Task: estimate the DFT-PBEsol result for AlGe$_2$V$_8$ (C2/m).
Answer: unit cell volume 293.1 Å³ and number of formula units Z 2